Calculated properties

With r2SCAN meta-GGA, we obtain for tetragonal Sr-Pt-Ga compound SrPt$_{3}$Ga$_{4}$ (P4/mmm, no. 123) a ΔE$_{hull}$ of 37 meV/atom, an atomization energy per atom of 4.57 eV/atom, a D(E$_{F}$) of 0.41 per eV per atom, a γ$_{band}$ of 7.76 mJ/(mol K²), a calculated density of 10.35 g/cc and a formation energy with SOC of -0.770 eV/atom.

Calculations on hexagonal Ca-Pt-Zn compound CaPt$_{2}$Zn$_{3}$ (P6/mmm, no. 191) with r2SCAN meta-GGA yield a ΔE$_{hull}$ of 0.0 meV/atom, an atomization energy per atom of 3.71 eV/atom, a D(E$_{F}$) of 0.33 per eV per atom, a γ$_{band}$ of 4.62 mJ/(mol K²), a calculated density of 9.86 g/cc and a formation energy with SOC of -0.709 eV/atom.

Calculations on Ti2Sb (I4/mmm) with r2SCAN meta-GGA yield a ΔE$_{hull}$ of 60 meV/atom, an atomization energy per atom of 4.46 eV/atom, a D(E$_{F}$) of 0.64 per eV per atom, a γ$_{band}$ of 4.50 mJ/(mol K²), a calculated density of 6.60 g/cc and a formation energy with SOC of -0.489 eV/atom.

With r2SCAN meta-GGA, we obtain for Mg2Ru2Ge (P4/mbm) a ΔE$_{hull}$ of 27 meV/atom, an atomization energy per atom of 4.22 eV/atom, a D(E$_{F}$) of 0.46 per eV per atom, a γ$_{band}$ of 5.45 mJ/(mol K²) and a calculated density of 6.46 g/cc.

Calculations on cubic Mn-Co-Pt-Ga compound MnCoPtGa (F-43m, no. 216) with r2SCAN meta-GGA yield a ΔE$_{hull}$ of 0.0 meV/atom, an atomization energy per atom of 4.65 eV/atom, a D(E$_{F}$) of 0.25 per eV per atom, a γ$_{band}$ of 2.40 mJ/(mol K²), a calculated density of 11.76 g/cc and a formation energy with SOC of -0.518 eV/atom.

Calculations on ZrTi3Cu2 (P4mm) with r2SCAN meta-GGA yield a ΔE$_{hull}$ of 16 meV/atom, an atomization energy per atom of 4.69 eV/atom, a D(E$_{F}$) of 0.49 per eV per atom, a γ$_{band}$ of 6.96 mJ/(mol K²) and a calculated density of 6.19 g/cc.

Calculations on tetragonal Ca-Ag-Sn compound Ca$_{2}$AgSn$_{2}$ (P4/mbm, no. 127) with r2SCAN meta-GGA yield a ΔE$_{hull}$ of 95 meV/atom, an atomization energy per atom of 3.26 eV/atom, a D(E$_{F}$) of 0.33 per eV per atom, a γ$_{band}$ of 3.90 mJ/(mol K²), a calculated density of 5.18 g/cc and a formation energy with SOC of -0.546 eV/atom.

Calculations on tetragonal Ta-Mn compound Ta$_{4}$Mn (I4/m, no. 87) with r2SCAN meta-GGA yield a ΔE$_{hull}$ of 62 meV/atom, an atomization energy per atom of 7.01 eV/atom, a D(E$_{F}$) of 0.79 per eV per atom, a γ$_{band}$ of 9.30 mJ/(mol K²), a calculated density of 15.61 g/cc and a formation energy with SOC of -0.006 eV/atom.

With r2SCAN meta-GGA, we obtain for orthorhombic La-Ru-In compound LaRuIn (Pnma, no. 62) a ΔE$_{hull}$ of 70 meV/atom, an atomization energy per atom of 4.63 eV/atom, a D(E$_{F}$) of 0.49 per eV per atom, a γ$_{band}$ of 3.45 mJ/(mol K²) and a calculated density of 8.57 g/cc.

With r2SCAN meta-GGA, we obtain for SrRhGa6 (P4/mmm) a ΔE$_{hull}$ of 18 meV/atom, an atomization energy per atom of 3.53 eV/atom, a D(E$_{F}$) of 0.33 per eV per atom, a γ$_{band}$ of 6.16 mJ/(mol K²) and a calculated density of 6.62 g/cc.

Calculations on WCo3 (I4/mmm) with r2SCAN meta-GGA yield a ΔE$_{hull}$ of 140 meV/atom, an atomization energy per atom of 5.40 eV/atom, a D(E$_{F}$) of 0.53 per eV per atom, a γ$_{band}$ of 5.00 mJ/(mol K²), a calculated density of 13.05 g/cc and a formation energy with SOC of 0.145 eV/atom.

Calculations on ThMgCu2Si2 (P-3m1) with r2SCAN meta-GGA yield a ΔE$_{hull}$ of 18 meV/atom, an atomization energy per atom of 4.62 eV/atom, a D(E$_{F}$) of 0.19 per eV per atom, a γ$_{band}$ of 2.70 mJ/(mol K²), a calculated density of 7.03 g/cc and a formation energy with SOC of -0.493 eV/atom.